DFT results

* a-Ge50Te50: r2SCAN+rVV10 (remark: a learned potential made the glass) mass density ρm 5.531 g/cm3, tensile modulus 29.545 GPa, average coordination number 3.017, mean bond distance 2.698 angstrom, energy of formation ΔEf 0.066 eV per atom